With r²SCAN+rVV10, we obtain for tetragonal Bi₂OS₂(001) covered by full-Heusler Co₂FeAl(100) a shortest distance across of 2.23 Å.

With r²SCAN+rVV10 with HSE06 band edges, we obtain for a trigonal AlPO₄(101̄0)/hexagonal AlN(112̄0) heterostructure a valence offset (film less substrate) of -2.70 eV and a conduction offset (film less substrate) of -0.507 eV.

With AM05, we obtain for a (010)-oriented In₂MnZr₂S₆ surface in C2/m (10.9 Å thick film) (remark: not the ground state) a largest spin moment on one atom of 4.420 μB.

Calculations on BeSe₂O₅ in P1̄ with r²SCAN+rVV10 yield an electron mass (at 19° from [11−1]) of 0.54 m_e, an electron mass (at 17° from [011]) of 2.1 m_e and an electron mass (at 16° from [101]) of 6.0 m_e.

With r2SCAN, we obtain for La2Pd3Al4Sn in P-4m2 a unscreened plasma energy of free electrons of 3.89 eV, a least unscreened plasma energy over polarisations of 2.50 eV, a lowest plasmon of 13.16 eV, a plasmonic quality −ε1/ε2 at 633 nm of 0.01, a sunlight absorbed by an opaque piece of 42 % and a daylight through a 10 nm film of 25 %.

Calculations on Rh₃P₂ in P4̄m2 with r2SCAN yield a states at the Fermi level per eV per atom of its element (Rh 4d) of 0.50 and a states at the Fermi level per eV per atom of its element (P 3p) of 0.23.

Calculations on the (10-10) surface of TaWCo4 in P-3m1 (4.0 Å film) with AM05 yield a work function of 3.9 eV.

Calculations on YPd2Ga2 in I4/mmm with r2SCAN yield an interband ε2 (3 eV) of 7.3 and an interband ε2 (5 eV) of 7.6.

With r²SCAN+rVV10, we obtain for orthorhombic SrCO₃(100) covered by hexagonal MoSe₂(0001), coincidence cell 2 a work of separation of 0.292 J/m², a shortest distance across of 2.91 Å and an interface dipole of 0.0439 eV.

With r2SCAN, we obtain for the (100) surface of Ca5MgIn6 in Immm (ending in Ca5MgIn6 over Ca5MgIn6) a surface energy of 0.7 J/m2.

Calculations on U₂N₃ in P3̄m1 with r2SCAN (remark: doubtful; without LO-TO splitting) yield a highest zone-center phonon of 484 cm-1.

With r²SCAN+rVV10 shifted to the HSE06 gap, we obtain for Ag2SnSe2S in Cmc21 a calculated onset above band gap of 0.09 eV, an onset of direct absorption at 10 per μm of 1.85 eV, a direct absorption at 589 nm of 18 per μm and an efficiency of an ideal solar cell 0.5 μm thick by direct absorption of 24.9 %.

With r2SCAN, we obtain for a (100)-oriented LaIrSiN surface in P4/nmm (LaIrSiN-terminated, with LaIrSiN beneath) a work function of 3.3 eV.

Calculations on Cu₂Zn in I4₁/amd with r2SCAN yield a states at the Fermi level of 0.28 per eV per atom.

Calculations on Zn₂GeO₄ in R3̄ (-3% [0001] uniaxial strain) with HSE06 yield a calculated band gap of 4.0 eV. In experiments on unstrained Zn2GeO4 (R-3), the band gap is 4.9 eV (300 K).

With r²SCAN+rVV10, we obtain for Na₃Nd₂DySe₆ in C2/m an electron density of states mass of 1.3 m_e, an effective density of conduction states at 300 K of 3.5e+19 per cm³, a distance to the next conduction band of 0.36 eV, a hole mass of 1.0 m_e, a hole density of states mass of 2.2 m_e and an effective density of valence states at 300 K of 8.4e+19 per cm³.

Calculations on the tetragonal Mo₅Si₃(110)/hexagonal AgCoO₂(0001) contact with r²SCAN+rVV10 with HSE06 band edges (remark: this method failed a lab check: a barrier's change between two metals on one substrate) yield an electron barrier of 1.49 eV and a hole barrier of 1.30 eV.

Calculations on a titanium atom occupying a tantalum lattice site (Ti_Ta) in Sr₂InTaO₆ in C2/m with r²SCAN with HSE06 band edges (remark: further charges may be stable) yield a zero phonon line (electron capture at charge 0) of 4.56 eV, a relaxation energy (electron capture at charge 0) of 1.27 eV, a mean phonon energy (electron capture at charge 0) of 52 meV, a lower bound on the Huang Rhys factor (electron capture at charge 0) of 24.3, a classical barrier to nonradiative capture (electron capture at charge 0) of 2.13 eV and an emission peak if radiative (electron capture at charge 0) of 3.29 eV.

With r2SCAN, we obtain for half-Heusler LuNiBi in F-43m a static dielectric constant of 24.

Calculations on Sc₆CN₂S₃ in C2/m with r2SCAN yield an electrons per atom (filled shells, S 3p) of 4.8 and a band centre from the Fermi level (filled shells, S 3p) of -4.96 eV.

With r²SCAN+U shifted to the HSE06 gap, we obtain for weberite-type Ba₂U₂O₇ a refractive index at 589 nm (along a) of 2.01, a refractive index at 589 nm (along b) of 2.02 and a refractive index at 589 nm (along c) of 2.04.

With r2SCAN, we obtain for SrBOF₃ in P2₁/c a rms displacement at 298 K (Sr, a) of 0.098 Å, a rms displacement at 298 K (Sr, b) of 0.107 Å, a rms displacement at 298 K (Sr, c) of 0.090 Å, a rms displacement at 298 K (B, a) of 0.097 Å, a rms displacement at 298 K (B, b) of 0.085 Å and a rms displacement at 298 K (B, c) of 0.078 Å.

Calculations on Ba2Zn2AsPO in Cm with r2SCAN yield an elastic constant (C46) of 5.2 GPa.

Calculations on FeU2Se5 in C2/c with r2SCAN yield a largest spin moment within a sphere of 3.43 μB, a mean spin splitting in the top 1 eV of filled states of 0.038 eV, a mean spin splitting in the bottom 1 eV of empty states of 0.028 eV and a best other order less best altermagnet of 3.0 meV per magnetic atom.

With r²SCAN+SOC, we obtain for HfIr₇ in Fm3̄m a formation energy of -0.4 eV/atom.

With r²SCAN+DMFT at 600 K with a fixed double counting, paramagnetic, with an assumed rate for phonons, we obtain for Cr₂Mn₃As₃ in I4/mmm (double counting: fixed, bands: r2scan, kelvin: 600) a resistivity at 600 K by DMFT of 236 μΩ cm and a paramagnet's Seebeck coefficient at 600 K by DMFT of -11 μV/K.

Calculations on Zr₂RuAl₃ in P6₃/mmc with r2SCAN yield a mean spins with what they induce (Zr) of 0.25 μB.

Calculations on C6ON2S4F in Cmc21 with r²SCAN+rVV10 yield an electrons per atom (filled shells, S 3p) of 3.5, a band centre from the Fermi level (filled shells, S 3p) of -5.40 eV, an electrons per atom (filled shells, F 2p) of 5.1 and a band centre from the Fermi level (filled shells, F 2p) of -8.18 eV.

With r2SCAN, we obtain for Zn₂Sn in Cmcm an electrons per atom (filled shells, Zn 3d) of 10, a band centre from the Fermi level (filled shells, Zn 3d) of -7.83 eV, an electrons per atom (filled shells, Sn 5s) of 1.8, a band centre from the Fermi level (filled shells, Sn 5s) of -7.10 eV, an electrons per atom (filled shells, Sn 5p) of 3.2 and a band centre from the Fermi level (filled shells, Sn 5p) of -3.48 eV.

With HSE06, we obtain for KYIn₂I₆ in R3 a calculated widest gap near the Fermi level of 3.351 eV and a calculated gap between filled and empty levels of 3.351 eV.

Calculations on a trigonal MgI₂(0001)/tetragonal SnO₂(101) heterostructure with r²SCAN+rVV10 with HSE06 band edges yield a valence offset (film less substrate) of 1.35 eV and a conduction offset (film less substrate) of 2.64 eV.

With HSE06, we obtain for Cu2FeTi3S8 in R-3m a calculated least direct gap of 0.21 eV.